Q: What does r²SCAN+rVV10 give for Tl4SiS4 (Cc)?
A: The ∂E<sub>g</sub>/∂p is -49.2 meV/GPa, the calculated hydrostatic deformation potential of the gap (dE_g/dlnV) is 1.12 eV, the calculated slope of the minimum direct gap vs. ln(V/V<sub>0</sub>) is 3.05 eV and the incompressibility K is 22.7 GPa.

Q: What does r2SCAN give for PtSiSb (P21/c)?
A: The ∂E<sub>g</sub>/∂p is 25.5 meV/GPa, the calculated hydrostatic deformation potential of the gap (dE_g/dlnV) is -3.38 eV, the calculated slope of the minimum direct gap vs. ln(V/V<sub>0</sub>) is -4.30 eV and the incompressibility K is 133 GPa.

Task: estimate the r2SCAN result for monoclinic ordered Sc<sub>0.125</sub>Ga<sub>0.875</sub>N (Cm, no. 8).
Answer: ∂E<sub>g</sub>/∂p 37.0 meV/GPa, calculated hydrostatic deformation potential of the gap (dE_g/dlnV) -6.93 eV and incompressibility K 187 GPa

Q: What does r²SCAN+U give for Fe3V2W(PO4)6 (R3)?
A: The ∂E<sub>g</sub>/∂p is -7.3 meV/GPa, the calculated hydrostatic deformation potential of the gap (dE_g/dlnV) is 1.03 eV, the calculated slope of the minimum direct gap vs. ln(V/V<sub>0</sub>) is 0.93 eV, the relative change in magnetic moment per unit volumetric strain, (dM/M)/(dV/V) is 0.22 and the incompressibility K is 141 GPa.

Q: What does r2SCAN give for trigonal CaVSeO₆ (#163)?
A: The ∂E<sub>g</sub>/∂p is -2.2 meV/GPa, the calculated hydrostatic deformation potential of the gap (dE_g/dlnV) is 0.24 eV, the calculated slope of the minimum direct gap vs. ln(V/V<sub>0</sub>) is 0.34 eV, the relative change in magnetic moment per unit volumetric strain, (dM/M)/(dV/V) is 0.17 and the incompressibility K is 108 GPa.

Q: What does r2SCAN give for orthorhombic Ho(SeO<sub>3</sub>)Cl (Pnma, no. 62) (remark: 4f levels left out)?
A: The ∂E<sub>g</sub>/∂p is -51.7 meV/GPa, the calculated hydrostatic deformation potential of the gap (dE_g/dlnV) is 1.84 eV and the incompressibility K is 35.5 GPa.

Task: estimate the r2SCAN result for rhombohedral BaPtF<sub>6</sub> (barium hexafluoroplatinate) (R-3, no. 148).
Answer: ∂E<sub>g</sub>/∂p 22.4 meV/GPa, calculated hydrostatic deformation potential of the gap (dE_g/dlnV) -1.00 eV, calculated slope of the minimum direct gap vs. ln(V/V<sub>0</sub>) -1.12 eV and incompressibility K 44.5 GPa

Q: What does r²SCAN+rVV10 give for monoclinic C<sub>4</sub>H<sub>2</sub>CsN<sub>3</sub>O<sub>4</sub> (P2<sub>1</sub>/c, no. 14)?
A: The ∂E<sub>g</sub>/∂p is -36.2 meV/GPa, the calculated hydrostatic deformation potential of the gap (dE_g/dlnV) is 0.70 eV, the calculated slope of the minimum direct gap vs. ln(V/V<sub>0</sub>) is 0.46 eV and the incompressibility K is 19.3 GPa.

Task: estimate the r²SCAN+rVV10 result for cubic PbSe<sub>2</sub> (lead diselenide) (Pa-3, no. 205).
Answer: ∂E<sub>g</sub>/∂p -62.2 meV/GPa, calculated hydrostatic deformation potential of the gap (dE_g/dlnV) 2.70 eV, calculated slope of the minimum direct gap vs. ln(V/V<sub>0</sub>) 1.91 eV and incompressibility K 43.4 GPa

Task: estimate the r²SCAN+rVV10 result for monoclinic C<sub>13</sub>H<sub>8</sub>ClCuN<sub>5</sub>O (P2<sub>1</sub>/m, no. 11).
Answer: ∂E<sub>g</sub>/∂p -9.1 meV/GPa, calculated hydrostatic deformation potential of the gap (dE_g/dlnV) 0.15 eV, calculated slope of the minimum direct gap vs. ln(V/V<sub>0</sub>) 0.02 eV and incompressibility K 16.9 GPa

Q: What does r²SCAN+rVV10 give for triclinic C<sub>26</sub>H<sub>36</sub>N<sub>4</sub>O<sub>8</sub>Zn (P-1, no. 2)?
A: The ∂E<sub>g</sub>/∂p is -202 meV/GPa, the calculated hydrostatic deformation potential of the gap (dE_g/dlnV) is 2.20 eV, the calculated slope of the minimum direct gap vs. ln(V/V<sub>0</sub>) is 1.93 eV and the incompressibility K is 10.9 GPa.

Q: What does r²SCAN+U give for Ni4GeVO8 (I-4m2)?
A: The ∂E<sub>g</sub>/∂p is 0.3 meV/GPa, the calculated hydrostatic deformation potential of the gap (dE_g/dlnV) is -0.06 eV, the calculated slope of the minimum direct gap vs. ln(V/V<sub>0</sub>) is -0.48 eV, the relative change in magnetic moment per unit volumetric strain, (dM/M)/(dV/V) is 0.12 and the incompressibility K is 204 GPa.

Q: What does r²SCAN+U give for trigonal YCrSbO<sub>6</sub> (P-31c, no. 163)?
A: The ∂E<sub>g</sub>/∂p is 0.1 meV/GPa, the calculated hydrostatic deformation potential of the gap (dE_g/dlnV) is -0.02 eV, the calculated slope of the minimum direct gap vs. ln(V/V<sub>0</sub>) is -0.23 eV, the relative change in magnetic moment per unit volumetric strain, (dM/M)/(dV/V) is 0.38 and the incompressibility K is 161 GPa.

Measurements on AgInS2 (chalcopyrite, I-42d) find a bulk modulus of 54.1 GPa.
Task: estimate the r2SCAN result for orthorhombic silver indium sulfide.
Answer: ∂E<sub>g</sub>/∂p 18.7 meV/GPa, calculated hydrostatic deformation potential of the gap (dE_g/dlnV) -1.08 eV, calculated slope of the minimum direct gap vs. ln(V/V<sub>0</sub>) -1.08 eV and incompressibility K 58.0 GPa

Task: estimate the r²SCAN+U result for orthorhombic Ca(VO)<sub>2</sub>(PO<sub>4</sub>)<sub>2</sub> (Fdd2, no. 43).
Answer: ∂E<sub>g</sub>/∂p -14.7 meV/GPa, calculated hydrostatic deformation potential of the gap (dE_g/dlnV) 1.78 eV, calculated slope of the minimum direct gap vs. ln(V/V<sub>0</sub>) 2.22 eV, relative change in magnetic moment per unit volumetric strain, (dM/M)/(dV/V) 0.32 and incompressibility K 121 GPa

Task: estimate the r²SCAN+rVV10 result for LiH2PO2 (C2/m).
Answer: ∂E<sub>g</sub>/∂p -57.0 meV/GPa, calculated hydrostatic deformation potential of the gap (dE_g/dlnV) 0.67 eV and incompressibility K 11.8 GPa

Task: estimate the r2SCAN result for trigonal Rb<sub>3</sub>Er(PO<sub>4</sub>)<sub>2</sub> (P-3m1, no. 164) (remark: 4f levels left out).
Answer: ∂E<sub>g</sub>/∂p 122 meV/GPa, calculated hydrostatic deformation potential of the gap (dE_g/dlnV) -6.67 eV, calculated slope of the minimum direct gap vs. ln(V/V<sub>0</sub>) -6.73 eV and incompressibility K 54.8 GPa

Task: estimate the r²SCAN+rVV10 result for orthorhombic Cs<sub>2</sub>Cd<sub>3</sub>Te<sub>4</sub> (Ibam, no. 72).
Answer: ∂E<sub>g</sub>/∂p 59.4 meV/GPa, calculated hydrostatic deformation potential of the gap (dE_g/dlnV) -1.20 eV, calculated slope of the minimum direct gap vs. ln(V/V<sub>0</sub>) -1.20 eV and incompressibility K 20.2 GPa

Q: What does r²SCAN+rVV10 give for La4CoCl5 (C2/m)?
A: The ∂E<sub>g</sub>/∂p is -47.5 meV/GPa, the calculated hydrostatic deformation potential of the gap (dE_g/dlnV) is 1.22 eV, the calculated slope of the minimum direct gap vs. ln(V/V<sub>0</sub>) is 1.75 eV and the incompressibility K is 25.7 GPa.

Task: estimate the r²SCAN+U result for Co2Ta2O7 (C2/m).
Answer: ∂E<sub>g</sub>/∂p -32.1 meV/GPa, calculated hydrostatic deformation potential of the gap (dE_g/dlnV) 2.89 eV, calculated slope of the minimum direct gap vs. ln(V/V<sub>0</sub>) 2.89 eV, relative change in magnetic moment per unit volumetric strain, (dM/M)/(dV/V) 0.03 and incompressibility K 90.1 GPa

Task: estimate the r²SCAN+rVV10 result for orthorhombic C<sub>3</sub>HO<sub>6</sub>Tb (Pnma, no. 62) (remark: 4f levels left out).
Answer: ∂E<sub>g</sub>/∂p -25.7 meV/GPa, calculated hydrostatic deformation potential of the gap (dE_g/dlnV) 2.20 eV, calculated slope of the minimum direct gap vs. ln(V/V<sub>0</sub>) 2.06 eV and incompressibility K 85.6 GPa

Task: estimate the r²SCAN+U result for monoclinic KMnF<sub>4</sub>·H<sub>2</sub>O (C2/c, no. 15).
Answer: ∂E<sub>g</sub>/∂p -53.4 meV/GPa, calculated hydrostatic deformation potential of the gap (dE_g/dlnV) 1.30 eV, relative change in magnetic moment per unit volumetric strain, (dM/M)/(dV/V) 0.07 and incompressibility K 24.4 GPa

Task: estimate the r2SCAN result for monoclinic Zn<sub>2</sub>AlAsO<sub>6</sub> (C2/c, no. 15).
Answer: ∂E<sub>g</sub>/∂p 45.3 meV/GPa, calculated hydrostatic deformation potential of the gap (dE_g/dlnV) -8.13 eV, calculated slope of the minimum direct gap vs. ln(V/V<sub>0</sub>) -7.47 eV and incompressibility K 180 GPa

Q: What does r2SCAN give for K2Ca(SO4)2·H2O (P21/m)?
A: The ∂E<sub>g</sub>/∂p is 147 meV/GPa, the calculated hydrostatic deformation potential of the gap (dE_g/dlnV) is -5.58 eV, the calculated slope of the minimum direct gap vs. ln(V/V<sub>0</sub>) is -5.58 eV and the incompressibility K is 38.0 GPa.

Measurements on InP (F-43m) find a pressure slope of the gap of 84.8 meV/GPa (single crystal, 5.8e+17 carriers per cm³, 298 K, direct gap, n-type, linear coefficient of quadratic fit, photoluminescence) and a bulk modulus of 71 GPa (cubic).
Task: estimate the r²SCAN+rVV10 result for zinc-blende indium phosphide.
Answer: ∂E<sub>g</sub>/∂p 81.2 meV/GPa, calculated hydrostatic deformation potential of the gap (dE_g/dlnV) -5.75 eV, calculated slope of the minimum direct gap vs. ln(V/V<sub>0</sub>) -5.75 eV and incompressibility K 70.8 GPa

Task: estimate the r²SCAN+rVV10 result for RbAu3S2 (P-3m1).
Answer: ∂E<sub>g</sub>/∂p -169 meV/GPa, calculated hydrostatic deformation potential of the gap (dE_g/dlnV) 3.31 eV, calculated slope of the minimum direct gap vs. ln(V/V<sub>0</sub>) 4.21 eV and incompressibility K 19.7 GPa

In experiments on Na2S (Fm-3m), the bulk modulus is 49.4 GPa (antifluorite, isothermal, literature value used as model input).
Task: estimate the r2SCAN result for antifluorite sodium sulfide.
Answer: ∂E<sub>g</sub>/∂p 114 meV/GPa, calculated hydrostatic deformation potential of the gap (dE_g/dlnV) -3.52 eV, calculated slope of the minimum direct gap vs. ln(V/V<sub>0</sub>) -3.52 eV and incompressibility K 30.9 GPa

Task: estimate the r2SCAN result for monoclinic GdLu<sub>3</sub>S<sub>6</sub> (P2<sub>1</sub>/m, no. 11).
Answer: ∂E<sub>g</sub>/∂p -39.1 meV/GPa, calculated hydrostatic deformation potential of the gap (dE_g/dlnV) 3.11 eV, calculated slope of the minimum direct gap vs. ln(V/V<sub>0</sub>) 3.09 eV, relative change in magnetic moment per unit volumetric strain, (dM/M)/(dV/V) 0.01 and incompressibility K 79.4 GPa

Task: estimate the r2SCAN result for trigonal NaMgRhF<sub>6</sub> (P-31c, no. 163).
Answer: ∂E<sub>g</sub>/∂p 14.7 meV/GPa, calculated hydrostatic deformation potential of the gap (dE_g/dlnV) -0.61 eV, calculated slope of the minimum direct gap vs. ln(V/V<sub>0</sub>) -0.60 eV and incompressibility K 41.3 GPa

Task: estimate the r²SCAN+rVV10 result for C4H4ILiO5 (P21/c).
Answer: ∂E<sub>g</sub>/∂p -77.8 meV/GPa, calculated hydrostatic deformation potential of the gap (dE_g/dlnV) 1.29 eV, calculated slope of the minimum direct gap vs. ln(V/V<sub>0</sub>) 0.53 eV and incompressibility K 16.6 GPa

Task: estimate the r2SCAN result for monoclinic BaSeO<sub>3</sub> (barium selenite) (P2<sub>1</sub>/m, no. 11).
Answer: ∂E<sub>g</sub>/∂p -31.3 meV/GPa, calculated hydrostatic deformation potential of the gap (dE_g/dlnV) 1.51 eV, calculated slope of the minimum direct gap vs. ln(V/V<sub>0</sub>) 1.51 eV and incompressibility K 48.5 GPa

Q: What does r²SCAN+U+rVV10 give for monoclinic C<sub>4</sub>H<sub>8</sub>K<sub>2</sub>N<sub>4</sub>NiO<sub>10</sub> (P2<sub>1</sub>/c, no. 14)?
A: The ∂E<sub>g</sub>/∂p is 2.8 meV/GPa, the calculated hydrostatic deformation potential of the gap (dE_g/dlnV) is -0.08 eV, the calculated slope of the minimum direct gap vs. ln(V/V<sub>0</sub>) is -0.18 eV and the incompressibility K is 27.0 GPa.